Computed values

r2SCAN predicts that Nb on the Zr site (NbZr) in amorphous O-Zr (33.3 at.% Zr, balance O) (mean value for the sites sampled) (remark: the same calculation in HSE06 failed its lab check; a learned potential made the glass) has a (0/+) level relative to the valence band maximum of 3.06 eV and an acceptor ionization energy (−/0) of 3.64 eV.
r2SCAN gives BaPdZnGe2 (I-4m2) a L* of 75, a redness (a*) of 0.00, a b* coordinate in CIELAB colour space of -3 and a C* value in CIELAB color space of 3.
r2SCAN+U gives Fe15O16 (C2/m) a depth of the other spin channel's band edge below the valence band maximum of 0.10 eV and an opposite-spin CBM relative to the overall CBM of 0.25 eV.
r2SCAN predicts that CaNiIO6 (P312) has a nearest-neighbour bond length d(I–O) of 1.88 Å, a nearest-neighbour bond length d(Ni–O) of 1.95 Å and a nearest-neighbour bond length d(Ca–O) of 2.38 Å.
r2SCAN+U+rVV10 predicts that MnH2Cl4 (C2/m) has an AFM ordering temperature (T_N) of 6.2 K, a T_MF of 16 K, an asymptotic Curie temperature of 12 K, an energy width of the spin-wave spectrum of 3.4 meV, a fastest spin-wave speed of 0.25 km s⁻¹ and a slowest magnon speed of 0.13 km s⁻¹.
r2SCAN+rVV10 gives Fr2Ag2HfSe4 (C222) a principal EFG component V_zz at the Fr site of -10.1 ×10²¹ V/m², an EFG asymmetry parameter η at the Fr site of 0.45, a principal EFG component V_zz at the Hf site of -1.39 ×10²¹ V/m², an EFG asymmetry parameter η at the Hf site of 0.45, a magnitude of the Hf quadrupole coupling constant of 114 MHz and a highest pure quadrupole resonance frequency of hafnium of 23.8 MHz.
r2SCAN with HSE06 band edges predicts that Mg vacancy in Mg2GaSbN4 (Pmn21) (in equilibrium with the phases into which the crystal would decompose) (remark: further charges may be stable) has a defect formation energy at mid-gap of 5.53 eV.
r2SCAN+rVV10 with HSE06 band edges predicts that ZrB12 (110) (Fm-3m) on a Ca2Al2O5 (010) (Ima2) substrate (remark: this method failed a lab check: a barrier's change between two metals on one substrate) has a Schottky barrier Φ_n of 1.56 eV and a Schottky barrier Φ_p of 3.72 eV.
r2SCAN+rVV10 predicts that Fr2NaI (P4/mmm) has a mean Bader atomic volume of francium of 55.0 Å3, a mean Bader atomic volume of sodium of 69.6 Å3 and a mean Bader atomic volume of iodine of 58.5 Å3.
r2SCAN+U predicts that Bi5CoFe4O15 (P1) has a bulk elastic modulus of 78 GPa.
r2SCAN with HSE06 band edges predicts that the Dy vacancy (VDy) in C-type Dy2O3 (8a (0, 0, 0)) has a zero-phonon line (ZPL) for electron capture at q = -2 of 3.55 eV, a d_FC (electron capture, initial charge state -2) of 1.14 eV, an average phonon energy for electron capture in charge state -2 of 45 meV, a lower-bound estimate of the Huang–Rhys parameter S for electron trapping in charge state -2 of 25.1, a classical energy barrier to non-radiative electron capture by the defect in charge state -2 of 1.28 eV and a luminescence band maximum for radiative capture of an electron by the defect with charge -2 of 2.41 eV.
r2SCAN gives SnMo6S8 (R-3) an imaginary part of the interband dielectric function at 3 eV of 16 and an imaginary part of the interband dielectric function at 5 eV of 12.
r2SCAN with HSE06 band edges predicts that Zr3Mo on amorphous Al2O3 (remark: a learned potential made the glass; doubtful) has a Schottky barrier Φ_p of 4.59 eV.
r2SCAN gives a neutral Ge-on-Ca antisite defect (GeCa) in Ca3AuAl3Ge2 (P31m) (27-atom cell, chemical potentials of the pure elements) a defect formation enthalpy ΔH_f of 2.79 eV.
r2SCAN gives Hf2WSi2 (P4/mbm) (remark: metallic, and in good metals electrons carry most of the heat) a bulk modulus divided by modulus of rigidity of 1.52, a longitudinal sound velocity v_L of 5.47 km s⁻¹, a transverse sound velocity of 3.24 km s⁻¹, a Debye-averaged speed of sound of 3.58 km s⁻¹, a Debye temperature θ_D of 419 K and a κ_min of 1.0 W/(m K).
r2SCAN gives amorphous Al60Y40 oxide (remark: a learned potential made the glass) a low-frequency dielectric constant of 13.259.
HSE06 predicts that a Hg-on-Cu antisite defect (HgCu) in stannite Cu2HgSiTe4 has a (0/+) level relative to the valence band maximum of 0.84 eV and a donor ionization energy (0/+) of 0.00 eV.
r2SCAN with HSE06 band edges predicts that the O vacancy (VO) in ScGeSbO6 (P4_2nm) (4c site (0.21, 0.21, 0.83)) (remark: further charges may be stable) has a ZPL energy for hole capture by the +1 charge state of 1.99 eV, a Franck-Condon shift d_FC for capture of a hole by a center of charge +1 of 1.31 eV, an avg. phonon energy (h⁺ capture at q = +1) of 53 meV, a lower bound on the Huang–Rhys factor S for hole capture in charge state +1 of 25.0 and a classical hole capture barrier (q = +1) of 0.09 eV.
r2SCAN predicts that AgCuOS (P2_1/m) has a S 3p PDOS per atom integrated over occupied states of 4.8 and a sulfur 3p band centre (filled states only, Fermi level at zero) of -3.10 eV.
r2SCAN predicts that Mn2Co2Al7 (C2/m) has a calculated band gap E_g of 0.00 eV.
r2SCAN gives NiRhF6 (R-3) a ΔE_hull of 0.0 meV/atom, a cohesive energy E_c of 3.86 eV atom⁻¹ and a ρ of 4.87 g/cm3.
HSE06 + spin-orbit coupling gives electron carriers in tetragonal Ru2Si3 (P-4c2) a (PF/τ)_max (300 K) of 8.8 ×10¹⁰ W/(m K² s), a (PF/τ)_max (600 K) of 23 ×10¹⁰ W/(m K² s) and a (PF/τ)_max (900 K) of 36 ×10¹⁰ W/(m K² s).
r2SCAN predicts that SrPdAu4 (P-6m2) has a heat of formation of -0.54 eV atom⁻¹.
vdW-DF2 gives the neutral Cu vacancy (VCu) (11-fold site) in CaCu8As4 (I4/m) (26-atom cell, chemical potentials of the pure elements) (remark: doubtful: it includes the strain energy of another functional's geometry) a defect formation enthalpy ΔH_f of -0.34 eV.